DFT results

Compound & Space group & Functional & Result \\
\hline
triclinic Al$_5$V$_5$O$_{20}$·H$_2$O & P1 & DFT-r2SCAN & shear modulus μ 18 GPa; E-modulus 39 GPa \\
BeV3N4 & P63mc & DFT-r2SCAN & shear modulus μ 206 GPa; E-modulus 505 GPa \\
tetragonal Ti$_3$Mn$_2$Ru & P4/mmm & DFT-r2SCAN & shear modulus μ 81.7 GPa; E-modulus 193 GPa; Poisson's ratio 0.18; ρ 6.99 g/cc; bulk modulus 101 GPa; universal anisotropy 0.14 \\
tetragonal Ti$_2$VRh & P4/mmm & DFT-r2SCAN & shear modulus μ 68.9 GPa; E-modulus 180 GPa; Poisson's ratio 0.31; ρ 6.91 g/cc; bulk modulus 158 GPa; universal anisotropy 0.29 \\
NbMoO4 & P21212 & r2SCAN+U & shear modulus μ 79 GPa; E-modulus 209 GPa \\
La3Rh7Cu2 & R-3m & DFT-r2SCAN & shear modulus μ 42.6 GPa; E-modulus 117 GPa; Poisson's ratio 0.37; ρ 9.93 g/cc; bulk modulus 151 GPa; universal anisotropy 1.2 \\
Zr3VPd4Pb4 & P-43m & DFT-r2SCAN & shear modulus μ 43 GPa; E-modulus 115 GPa \\
orthorhombic MgZnSnO$_4$ & Imma & DFT-r2SCAN & shear modulus μ 75.5 GPa; E-modulus 195 GPa; Poisson's ratio 0.29; ρ 5.64 g/cc; bulk modulus 154 GPa; universal anisotropy 0.49 \\